Cr3TlO8 in C2/m
functional: r2SCAN
unit cell volume (Z = 2): 373.4 Å³